Calculated properties

Q: What does vdW-DF2 give for Ag2Sb2MnSe6 (C2) (C2 order with 44% unlike pairs) (remark: doubtful: it includes the strain energy of another functional's geometry)?
A: The ΔE vs. C2/m order is -4.409 meV per atom.